First-principles data

crystal  symmetry  theory  result
RbPuCl5  C2/c  DFT-HSE06  calculated Eg^dir 2.49 eV
Ca2Ir4LiSi3  P-4m2  N12-SX  calculated band gap Eg 0.00 eV